Computed values

| formula | space group | theory | result |
|---|---|---|---|
| Rb<sub>3</sub>PtH<sub>5</sub> | P4/mbm | DFT-r2SCAN | Rb root mean square displacement (1D RMSD) at 298 K 0.195 Å; Pt root mean square displacement (1D RMSD) at 298 K 0.144 Å; H root mean square displacement (1D RMSD) at 298 K 0.244 Å |
| Na<sub>3</sub>AgS<sub>2</sub> | Ibam | DFT-r2SCAN | Na root mean square displacement (1D RMSD) at 298 K 0.142 Å; Ag root mean square displacement (1D RMSD) at 298 K 0.174 Å; S root mean square displacement (1D RMSD) at 298 K 0.121 Å |
| K<sub>3</sub>TaS<sub>4</sub> | Pnma | r²SCAN+rVV10 | K root mean square displacement (1D RMSD) at 298 K 0.173 Å; Ta root mean square displacement (1D RMSD) at 298 K 0.120 Å; S root mean square displacement (1D RMSD) at 298 K 0.158 Å |
| Cu3(PO4)2 | P-1 | DFT-r2SCAN | Cu root mean square displacement (1D RMSD) at 298 K 0.092 Å; P root mean square displacement (1D RMSD) at 298 K 0.070 Å; O root mean square displacement (1D RMSD) at 298 K 0.090 Å |
| lithium disilicate | Ccc2 | DFT-r2SCAN | Li root mean square displacement (1D RMSD) at 298 K 0.106 Å; Si root mean square displacement (1D RMSD) at 298 K 0.069 Å; O root mean square displacement (1D RMSD) at 298 K 0.094 Å |
| Mo<sub>5</sub>As<sub>4</sub> | I4/m | DFT-r2SCAN | Mo root mean square displacement (1D RMSD) at 298 K 0.059 Å; As root mean square displacement (1D RMSD) at 298 K 0.064 Å |
| LiGaGeO<sub>4</sub> | R-3 | DFT-r2SCAN | Li root mean square displacement (1D RMSD) at 298 K 0.107 Å; Ga root mean square displacement (1D RMSD) at 298 K 0.080 Å; Ge root mean square displacement (1D RMSD) at 298 K 0.075 Å; O root mean square displacement (1D RMSD) at 298 K 0.098 Å |
| Ag<sub>2</sub>ScGaS<sub>4</sub> | I-4 | DFT-r2SCAN | Ag root mean square displacement (1D RMSD) at 298 K 0.192 Å; Sc root mean square displacement (1D RMSD) at 298 K 0.123 Å; Ga root mean square displacement (1D RMSD) at 298 K 0.122 Å; S root mean square displacement (1D RMSD) at 298 K 0.134 Å |